DFT results

[DFT-PBE] body-centered cubic Co: unit cell volume (2 atoms) = 22.31 Å³
[PET-OMat-S (machine-learned potential)] orthorhombic InAlN2 (space group #31): cell volume = 104.5 Å³, number of formula units Z = 2, volume per atom = 13.07 Å³
[DFT-PBEsol] smithsonite (ZnCO3) (space group R-3c): cell volume V (hexagonal axes) = 279.4 Å³, number of formula units Z = 6
[DFT-r2SCAN] hexagonal YAgSi (space group #194): unit cell volume (Z = 2) = 124.3 Å³, volume per atom = 20.72 Å³
[DFT-r2SCAN] alpha-Ti3AlC2: unit-cell volume (12 atoms) = 152.0 Å³
[DFT-PBEsol] tetragonal HfTa2Si2 (space group #127): volume of the unit cell = 160.3 Å³, number of formula units Z = 2, volume per atom = 16.03 Å³
[DFT-r2SCAN] tetragonal V3Ta2Al (space group #123): volume of the unit cell = 91.42 Å³, number of atoms in the cell = 6, volume per atom = 15.24 Å³
[optB86b-vdW] alpha-MnS: unit cell volume (8 atoms) = 130.4 Å³
[DFT-PBEsol] tetragonal ordered Hf0.5Ti0.5N (space group #123): conventional cell volume = 42.13 Å³, number of atoms in the cell = 4
[SCAN] tetragonal Pb2MoWO8 (space group #82): cell volume V = 351.6 Å³, number of formula units Z = 2, volume per atom = 14.65 Å³
[DFT-r2SCAN] η-MgZn2 (space group #194): cell volume V = 192.1 Å³, number of atoms in the cell = 12
[CHGNet 0.3.0 (machine-learned potential)] Cd3S2Te (space group P3m1): cell volume V (Z = 1) = 175.0 Å³
[PET-OMat-S (machine-learned potential)] trigonal SrZn2Sb2 (space group #164): volume of the conventional unit cell (5 atoms) = 139.8 Å³
[optB88-vdW] 2H-WSe2: unit cell volume = 129.0 Å³, number of atoms in the cell = 6
[DFT-r2SCAN] Nb3P2 (space group P4/mbm): conventional cell volume (Z = 2) = 154.5 Å³
[r2SCAN+rVV10] orthorhombic GeF2 (space group #19): cell volume V (12 atoms) = 183.0 Å³